DFT results

r²SCAN+rVV10 gives BaZnBiF in P4/nmm a mass per unit volume of 7.28 g/cc.
r2SCAN predicts that GaAl2Sb3 in Cc, #9 has a mass per unit volume of 4.62 g/cc, an energy relative to competing phases of 3 meV per atom and an atomisation energy per atom of 3.20 eV per atom.
r2SCAN gives Ni4SnAs3 in Cmcm, #63 a mass per unit volume of 8.13 g/cc, an atomisation energy per atom of 4.08 eV per atom and an electronic DOS g(E_F) of 0.447 per eV per atom.
r²SCAN+rVV10 predicts that CdInSbTe in Pmn21, #31 has a mass per unit volume of 5.71 g/cc, an energy relative to competing phases of 15 meV per atom and an atomisation energy per atom of 2.66 eV per atom.
r²SCAN+rVV10 gives SrGaGe2 in P-3m1, #164 a mass per unit volume of 5.31 g/cc, an energy relative to competing phases of 34 meV per atom, an atomisation energy per atom of 3.75 eV per atom and an electronic DOS g(E_F) of 0.13 per eV per atom.
r²SCAN+rVV10 predicts that Ba2Pt3AgBi4 in P-4m2, #115 has a mass per unit volume of 11.3 g/cc.
r²SCAN+rVV10 gives amorphous Zn55Sn30Ga15 oxide (remark: a learned potential made the glass) a mass density ρ_m of 5.930 g/cc, a tensile modulus of 107.299 GPa, a mean cationic coordination number ⟨CN⟩ of 4.808, an average bond length of 2.011 Å and a ΔE_form of -1.703 eV per atom.
r²SCAN+rVV10 gives antimony-selenium glass (42 at.% Sb and 58 at.% Se) (remark: a learned potential made the glass) a dens. of 5.23 g/cc.